Computed values

When NaLiTcBr6 in P-31c is calculated with r2SCAN+rVV10 shifted to the HSE06 gap, the calculated onset energy in excess of the band gap Eg is 0.06 eV, the E_onset (direct absorption, α = 10/μm) is 2.85 eV, the direct absorption coefficient at 589 nm is 0.00 per μm and the ideal solar conversion efficiency of a 0.5 micron thick PV cell without phonon-assisted absorption is 8.5 %.
We ran r2SCAN with HSE06 band edges on crystalline Mo3TiN4 on an Al2O3 substrate, with 4.5 O/nm² at the interface (remark: a learned potential made the glass; doubtful) and found that its p-type Schottky barrier is 3.019 eV.
When Ba3Ni2O6(101) surface in I4/mmm (3.8 Å film) is calculated with DFT-r2SCAN, the work function is 4.05 eV.
We ran DFT-r2SCAN on CoZn13 in C2/m and found that its cobalt 3d occupation number per atom is 8.3, its Co 3d-band center vs. EF (occupied states) is -1.70 eV, its zinc 3d occupation number per atom is 10 and its Zn 3d-band center vs. EF (occupied states) is -8.03 eV.
We ran DFT-r2SCAN on GdSb3O9 in P21/m and found that its absolute value of the spin moment μS at the Gd site (SOC included) is 6.86 μB.
When rhombohedral CaPdF6(11-20) deposited on tetragonal PrOCl(001) is calculated with r2SCAN+rVV10, the work per unit area to separate the interface into two free surfaces is 0.41 J m-2, the smallest cross-interface atomic separation is 2.48 Å and the interface dipole is -0.45 eV.
When EuSi6(110) surface in Cmcm (outermost layer 2 Si, subsurface 2 Si and Eu) is calculated with DFT-r2SCAN, the outward relaxation of surface Si atoms relative to the slab center is -0.47 Å.
We ran DFT-r2SCAN on MgScCuZn in P4/nmm and found that its atomic volume is 17.1 Å^3/atom.
When Ba3Ca3As2P4 in P-62m is calculated with DFT-HSE06, the calculated smallest direct gap is 1.09 eV and the bandgap calculated with spin–orbit coupling (SOC) is 0.69 eV.
We ran DFT-r2SCAN on Ba2RhNbO6 in Fm-3m (at 300 K) and found that its phonon frequency below which 50% of the heat is carried is 80 cm^-1 and its phonon frequency below which 90% of the heat is carried is 260 cm^-1.
When Al substituting for Be in MgBeSe2 in I-42d is calculated with r2SCAN with HSE06 band edges (remark: further charges may be stable), the (−/+) level relative to the valence band maximum is 3.41 eV and the (−/+) level's depth below the conduction band minimum is 0.24 eV.
When OsF5 in P21/c is calculated with r2SCAN+rVV10, the average Bader volume of Os is 10.6 Å^3 and the average Bader volume of F is 13.4 Å^3.